DFT results

AlB2-type chromium diboride, +3% (0001) biaxial strain by r2SCAN meta-GGA (remark: doubtful) → lowest zone-centre optic mode frequency (negative when imaginary) 394.5 cm⁻¹
cubic BaF2 in Fm-3m, on the r2SCAN structure by RPA → B_0 61 GPa; vs experiment: bulk modulus = 56.82 GPa (298 K, isothermal)
CuCaBaGe3 in No. 69 by r2SCAN meta-GGA → ⟨ε_2^inter⟩ (800–2500 nm) 15
P21/m HfSe3 (101)/I4/mmm Pr2O2Te (101) heterointerface by r²SCAN+rVV10 with HSE06 band edges (remark: 4f levels left out) → VBO (HfSe3 relative to Pr2O2Te) -0.20 eV, CBO (HfSe3 relative to Pr2O2Te) -1.62 eV
TiWTa2 in No. 123 by MS-B86bl → V/N 17.1 Å³/atom
KCu(CO3)F in Pmc21 by r2SCAN meta-GGA (remark: without LO-TO splitting) → maximum zone-center phonon frequency (no LO-TO splitting) 1567 cm⁻¹
Mo2VReTe8 in Imm2, +2% biaxial strain in the (010) plane by PBEsol+DMFT → long-time d-shell moment in the paramagnet (maximum over sites) 0.098 μB, highest instantaneous on-site magnetic moment of the d electrons 1.940 μB
PtTi3C in No. 63 by r2SCAN meta-GGA → average volume of titanium atoms by Bader partitioning 10.3 Å^3, average volume of platinum atoms by Bader partitioning 26.4 Å^3, average volume of carbon atoms by Bader partitioning 13.4 Å^3
Al2GaInP4 in No. 8 by DFT (PBEsol) → lowest zone-centre optic mode frequency (negative when imaginary) 65.18 cm⁻¹, mean electronic dielectric constant ε_∞ 9.508, directionally averaged long-wavelength refractive index 3.083
Bi3Sr4 in No. 220 by r²SCAN+rVV10 → total magnetic moment per atom 0.00 Bohr magnetons per atom
Ag8Fe in No. 139 by OFR2 → N(E) within ~0.2 eV of E_F 0.501 states/eV per atom, electron spin polarization in an energy window around E_F -50.63 %, maximum spin magnetic moment on a single atom 2.964 μB
Zn3Si in No. 25 by PET-MAD-S 1.6 (machine-learned potential) → lowest zone-centre optic mode frequency (negative when imaginary) 36.81 cm⁻¹
2H-CuAlO2 in P63/mmc by r²SCAN+rVV10 → crystallographic density D_x 5.18 g/cm3, formation energy ΔE_cp relative to the most competing phases -20 meV/atom, cohesive energy (E_coh) 5.72 eV atom⁻¹; vs experiment: CuAlO2 (rhombohedral, R-3m): density = 5.104 g/cm³ (X-ray)
NpCe2Cs3Te6 in No. 12 by HSE06 hybrid DFT → theoretical lowest direct bandgap 2.18 eV
Ti2Pt2InSb in I-42d by HSE06 hybrid DFT → enthalpy of formation -0.94 eV atom⁻¹
Al2CS in No. 122 by r²SCAN+rVV10 → total magnetic moment per atom 0.00 Bohr magnetons per atom